DFT results

r²SCAN gives Mn4GeSe8 in R-3m a field gradient Vzz (Ge) of -1.26 ×10²¹ V/m², a field gradient's asymmetry (Ge) of 0.00, a quadrupole coupling size (Ge) of 5.98 MHz and a highest NQR line (Ge) of 0.997 MHz.